Computed values

GGA-PBEsol gives Ba3 C3 N3 Rh1 [P63/m, hexagonal] (under uniaxial strain of -0.8% in the [11-20] direction) an average volume per atom of 21.0 A^3/atom. r2SCAN+rVV10 gives 155Gd Mössbauer spectroscopy of Ba1 Gd1 I4 [C2/c, monoclinic] a Gd Mössbauer isomer shift with respect to a source in SmPd3 of 0.83 mm/s, a Gd quadrupole coupling constant of -7.06 mm/s, an electric field gradient Vzz at Gd of -16.0 ×10²¹ V/m² and an EFG asymmetry parameter η at the Gd site of 0.10. r2SCAN+rVV10 gives Pm-3m Ti3InN(111) on P312 SrGeTeO6(0001) (remark: this method failed a lab check: work of separation) a work of separation (WoS) of 0.41 J/m^2. HSE06 + SOC predicts that the interface of MgSeTe (25% Te) with aluminum antimonide on InAs(110) has a valence band offset (MgSe0.75Te0.25 relative to AlSb) of -1.841 eV, a computed Eg(MgSe0.75Te0.25) of 2.886 eV and a computed Eg(AlSb) of 1.362 eV. r²SCAN predicts that Nb2 Ru1 Ta1 [F-43m, cubic] (lattice parameters set to TaV2Ru values) has a total EPC strength λ of 0.257 and an electron mean free path at 300 K of 14.89 nm. r²SCAN predicts that Cr1 La4 O1 S6 [Cm, monoclinic] has a Nv at 300 K of 4.5e+19 cm^-3, a separation of the two highest valence bands in the VBM spin channel of 1.17 eV and a separation of the valence-band edges of the two spin channels of 0.12 eV. HSE06+D3 predicts that Pt2 Se6 Zr1 [C2/m, monoclinic] (under biaxial strain of -1.2% in the (001) plane) has a distance from Pt to its farthest first-shell neighbor of 2.568 Å. r²SCAN predicts that Ta [Im-3m, cubic] has a phonon free energy at 50 K of 20 meV atom⁻¹, a phonon free energy at 100 K of 15 meV atom⁻¹, a phonon free energy at 200 K of -11 meV atom⁻¹, a phonon free energy at 298 K of -49 meV atom⁻¹, a phonon free energy at 600 K of -208 meV atom⁻¹ and a phonon free energy at 1000 K of -479 meV atom⁻¹. Boltzmann equation in r2SCAN predicts that beta-GaAlO3 (temperature: 300) has an average lattice thermal conductivity at 300 K (r2SCAN) of 26.35 W m-1 K-1, a minimum over directions of the lattice thermal conductivity κl at 300 K from r2SCAN Boltzmann transport of 19.41 W m-1 K-1, a r2SCAN Boltzmann-transport lattice thermal conductivity anisotropy (highest/lowest direction) at 300 K of 1.86, a mean ratio of phonon line width to phonon frequency at 300 K (DFT-BTE, r2SCAN) of 0.93 % and a relative coherence contribution to the lattice thermal conductivity at 300 K (BTE, r2SCAN) of 1.08 %. r²SCAN predicts that Cu1 Pd5 Sb1 [P4/mmm, tetragonal] has a Drude plasma frequency of 5.51 eV, a vF,rms of 6.04 ×10⁵ m/s, an electrical resistivity times electron MFP of 11.2 ×10⁻¹⁶ Ω m², a plasma frequency along the direction where it is lowest of 5.12 eV, a largest principal plasma frequency of 6.22 eV and a figure of merit ρλ along the optimal transport axis of 9.21 ×10⁻¹⁶ Ω m². r²SCAN predicts that In1 La2 Zn7 [P-4m2, tetragonal] has a TCR at 300 K of 0.35 % per K, a 77 K resistivity of 7.4 μΩ-cm, a resistivity of a 8 nm nanowire along the most favorable of the three axes at 300 K of 46 μΩ-cm, a 300 K current-weighted mean free path of conduction electrons of 4.4 nm, a Drude lifetime τD at T = 300 K of 6.4 fs and a κe (Wiedemann–Franz, 300 K) of 20 W m-1 K-1. r2SCAN+rVV10 gives Bi1 S6 Y3 [R-3, rhombohedral] (300 K) a phonon frequency below which 50% of the heat is carried of 32 1/cm and a phonon frequency below which 90% of the heat is carried of 110 1/cm. r2SCAN+rVV10 gives C3H15Cl3MnNO3P [P21, monoclinic] a Mn atomic magnetic moment μ(Mn) of 4.20 μ_B. r2SCAN+rVV10 gives the Ag1 Ga1 Ge1 Se4(110) surface [I-4, tetragonal] (terminated by half a layer of Se over Ge and, on the other side, terminated by half a layer of Se over AgGaSe2) a mean E_surf of 0.64 J/m^2, an energy of occupied surface states above the valence band maximum of 0.93 eV and a mean tensile surface stress τ (in-plane average) of 0.4 N/m. r²SCAN predicts that Fe4 Pd1 V1 [F-43m, cubic] has an electric field gradient Vzz at V of 0.00 ×10²¹ V/m², an electric field gradient Vzz at Fe of -7.44 ×10²¹ V/m², an EFG asymmetry parameter η at the Fe site of 0.00 and an electric field gradient Vzz at Pd of 0.00 ×10²¹ V/m². r2SCAN+rVV10 predicts that Br1 Cl3 Cs2 Pb1 [I4mm, tetragonal] has an E_hull of 22 meV atom⁻¹, an E_coh of 3.32 eV atom⁻¹, a crystallographic density Dx of 3.98 g/cm^3 and a ΔEf with SOC of -1.835 eV atom⁻¹. r2SCAN with HSE06 band edges predicts that La_Ba in Ba4 Nb2 O9 [P63/m, hexagonal] (2b (0, 0, 0)) has a (0/+) defect level above the top of the valence band of 4.27 eV. HSE predicts that the La3 O6 V1(100) surface [Cmc21, orthorhombic] (terminated by half a layer of O over La, half a layer of O and LaVO2, from the bulk band edges) has a surface electron affinity (EA) of 0.99 eV. AM05+SOC predicts that Ni3 Sn4 [C2/m, monoclinic] (under 20 GPa) has a mean density of states in a window of roughly ±0.2 eV centred on EF of 0.342 states/eV per atom. r²SCAN gives N1 Y2 [R-3m, rhombohedral] (remark: the crystal is unstable) a negative of the reaction energy with solid Cu of 0.72 eV per Cu atom. r²SCAN gives the Al2 Ca1 Ge2 O8(10-10) surface [P-3, trigonal] (terminated by half a layer of CaO2 over AlGeO) a surface energy γ of 1.13 J/m^2. HSE06 + SOC gives electron transport in Al1 B1 O4 Sr1 [Pccn, orthorhombic] a largest ratio of power factor to scattering time at 300 K of 3.0 ×10¹⁰ W/(m K² s), a largest ratio of power factor to scattering time at 600 K of 8.4 ×10¹⁰ W/(m K² s) and a largest ratio of power factor to scattering time at 900 K of 15 ×10¹⁰ W/(m K² s). r2SCAN+rVV10 gives Al1 In3 Sb4 [P-43m, cubic] (300 K) a median free path ℓ of the phonons that carry heat of 240 nm, a median heat-carrier speed of 1.9 km s⁻¹ and a median relaxation time of heat-carrying phonons of 130 ps. r2SCAN+rVV10 gives a-Se47Ge21S20Te12 (remark: a learned potential made the glass) a mass density ρm of 4.03 g/cm^3. r²SCAN gives Co4 Ge12 In1 Y7 [P4/m, tetragonal] an orbital-resolved DOS at EF for Y 4d (eV⁻¹ per Y atom) of 0.45, an orbital-resolved DOS at EF for Co 3d (eV⁻¹ per Co atom) of 0.89, an orbital-resolved DOS at EF for In 5s (eV⁻¹ per In atom) of 0.016, an orbital-resolved DOS at EF for In 5p (eV⁻¹ per In atom) of 0.12, an orbital-resolved DOS at EF for Ge 4s (eV⁻¹ per Ge atom) of 0.032 and an orbital-resolved DOS at EF for Ge 4p (eV⁻¹ per Ge atom) of 0.21. r²SCAN predicts that Al1 Ga1 Te2 [P4/mmm, tetragonal] (remark: doubtful) has a formation energy referenced to the Fm-3m phases of GaTe and AlTe of -10.13 meV atom⁻¹. r2SCAN with HSE06 band edges gives H_i in Mo2 O9 Zn3 [P21/m, monoclinic] a photoluminescence linewidth at 300 K for recombination of a valence-band hole with the defect in charge state 0 of 0.74 eV. r²SCAN predicts that In2 Sc1 Y1 [Fm-3m, cubic] has a reflectance at a wavelength of 450 nm of 59 %, a reflectance at a wavelength of 550 nm of 57 %, a reflectance at a wavelength of 633 nm of 57 % and a reflectance at a wavelength of 650 nm of 57 %. MS2 predicts that HfP2O6ClF [P3m1] (remark: doubtful: it includes the strain energy of another functional's geometry) has a formation energy referenced to the P-3m1 phases of HfP2O6F2 and HfP2O6Cl2 of -12.09 meV atom⁻¹. r²SCAN gives Ba1 O3 Pd1 Sr1 [Imm2, orthorhombic] (remark: signs depend on the cell's orientation) a frequency-doubling coefficient d32 of -15.0 pm/V, a frequency-doubling coefficient d31 of 1.98 pm/V and a frequency-doubling coefficient d33 of -1.23 pm/V. r2SCAN+rVV10 predicts that Cs1 I6 La1 Mg1 [P312, trigonal] has an effective mass of holes in the a–b plane of 3.1 m_e and a hole effective mass along the c axis of 15 m_e. r²SCAN predicts that Ag3 As1 O4 [R3c, rhombohedral] (under uniaxial strain of -0.5% in the [11-20] direction) has an energy difference ΔE with respect to the unstrained lattice of 0.047 meV atom⁻¹ and a uniaxial stress σ (positive in tension) of -0.137 GPa.